Computed values

## CuErBaS₃ (Cmcm, no. 63)
r²SCAN + spin-orbit coupling results
intrinsic a-axis thermopower at 900 K: -428 uV/K
Seebeck coefficient along b at zero doping and T = 900 K: -567 uV/K
undoped thermopower at 900 K with ∇T along c: -260 uV/K

## NaHSeO₄ (P2₁/c, no. 14)
r²SCAN results
hull distance: 0.0 meV per atom
cohesive energy: 3.62 eV/atom
calculated density: 3.07 g/cc

## barium hexafluorosilicate (101̄0) on an aluminum fluoride (011̄2) substrate
r²SCAN+rVV10 with HSE06 band edges results
valence band lineup (film measured from the substrate): 1.12 eV
conduction band lineup (film measured from the substrate): 0.692 eV

## YSc2N3 (Immm)
r²SCAN results
Sc–N nearest-neighbor distance: 2.24 angstrom
Y–N nearest-neighbor distance: 2.33 angstrom

## AlN/Al0.75Ga0.25N on Al0.75Ga0.25N(0001)
HSE06 + spin-orbit coupling results
remark: this method failed a lab check: barrier for holes
valence band lineup (first layer measured from the second layer): -0.126 eV

## ScPdZn (I4mm)
r²SCAN results
ε_2 at 0.5 eV excluding the intraband (Drude) term: 10
ε_2 at 0.75 eV excluding the intraband (Drude) term: 19
ε_2 at 1 eV excluding the intraband (Drude) term: 24
ε_2 at 1.25 eV excluding the intraband (Drude) term: 18
ε_2 at 1.5 eV excluding the intraband (Drude) term: 15
ε_2 at 2 eV excluding the intraband (Drude) term: 16

## Ca5Pd2In (I4/mcm), (001) surface, ending in half a plane of In over 2 Ca
r²SCAN results
isotropic surface stress f (tensile positive): 0.0 N/m

## Hf₃Te₂ (I4/mmm, no. 139)
r²SCAN results
electron–phonon coupling constant λ: 0.37
share of the total EPC constant due to the three lowest-frequency phonon branches: 60 %
SC transition temperature (Tc): 0.00 K
anisotropic superconducting transition temperature: 0.33 K
Sommerfeld constant γ including the electron-phonon factor (1 + λ): 5.8 mJ/(K² mol of formula units)
density of states at the Fermi level for both spins: 0.36 per eV per atom

## TaAs (I4₁md, no. 109), at 4 gigapascals
optB88-vdW results
volume: 17.4 Å³ per atom

## LaRh2ZnSi (P4/nmm)
r²SCAN results
elastic constant C11: 205 GPa
elastic constant C12: 98.0 GPa
elastic constant C13: 108 GPa
elastic constant C33: 183 GPa
elastic constant C44: 52.1 GPa
elastic constant C66: 67.4 GPa

## Al₂In₂BP₅ (Cm, no. 8), (010) plane strained biaxially by +2.4%
r²SCAN results
volume: 21.0 Å³ per atom

## Os₂NaCs₃O₈ (P3̄m1, no. 164)
r²SCAN results
electron band mass: 7.70 mₑ

## Sb₂AsS₂ (C2/m, no. 12), (001) plane strained biaxially by +1.5%
HSEsol results
calculated lowest direct band-gap energy E_dir: 0.725 eV

## Ni₈Co (I4/mmm, no. 139)
EAM (force field) results
volume: 10.9 Å³ per atom

## Au2GaSn2 (Cmc21), -1.2% uniaxial strain along [010]
HSE12s results
calculated E_g: 0.00 eV

## Ba2Y2O5 (C2/m), -3% uniaxial strain along [100]
GGA-PBEsol results
remark: without LO-TO splitting
highest optical phonon frequency at Γ: 514 cm^-1

## Zn₂MgS₃ (Cmc2₁, no. 36), conduction electrons
r²SCAN + spin-orbit coupling results
S (600 K, doping 1e+18 cm⁻³): -397 uV/K
S (600 K, doping 1e+19 cm⁻³): -208 uV/K
S (600 K, doping 1e+20 cm⁻³): -68 uV/K

## GdRhH6 (R-3m)
revM06 results
volume: 8.5 Å³ per atom

## wurtzite-stannite ZnCu₂SiSe₄, Mg_Cu
r²SCAN with HSE06 band edges results
ε(+1/0) − E_v: 1.66 eV
E_c − ε(+1/0): 0.02 eV

## GaAu₂MgCa (I4̄m2, no. 119)
r²SCAN results
principal component of the electric field gradient at the calcium site: 2.36 ×10²¹ V/m²
quadrupole asymmetry parameter for calcium: 0.00
absolute value of the nuclear quadrupole coupling constant of calcium: 2.33 MHz
highest-frequency Ca NQR line: 0.500 MHz
principal component of the electric field gradient at the magnesium site: -0.12 ×10²¹ V/m²
quadrupole asymmetry parameter for magnesium: 0.00

## Sn₂MgPbBr₈ (P2/m, no. 10)
r²SCAN+rVV10 results
principal component of the electric field gradient at the tin site: 1.62 ×10²¹ V/m²
quadrupole asymmetry parameter for tin: 0.89

## Zr₃PSe₃ (P2₁/m, no. 11)
r²SCAN results
volume: 22.3 Å³ per atom

## C₁₈H₄₂B₂₀ (P1̄, no. 2)
r²SCAN+rVV10 results
2p-projected electron count per C site in the occupied bands: 3.2
centroid of the occupied C 2p PDOS (E_VBM = 0): -4.30 eV
1s-projected electron count per H site in the occupied bands: 0.8
centroid of the occupied H 1s PDOS (E_VBM = 0): -3.63 eV
2p-projected electron count per B site in the occupied bands: 2.3
centroid of the occupied B 2p PDOS (E_VBM = 0): -4.01 eV

## DyNaSe₂(112̄0) surface (R3̄m, no. 166), 4.1 Å thin film
PBEsol+SOC results
magnetic moment: 1.23 μB/atom